Within r2SCAN, calcite calcium carbonate (+2.25% biaxial strain in the (10-10) plane) is found to have an out-of-plane strain normal to (101̄0) of -2.083 %.